Computed values

| Compound | Symmetry | Theory | Layer strain when freed [%] | Layer spacing in the crystal [Å] | Shortest contact between layers [Å] |
|---|---|---|---|---|---|
| Zr5As2Te4 | R-3m | r2SCAN+rVV10 | 0.0 | 20.60 | 3.96 |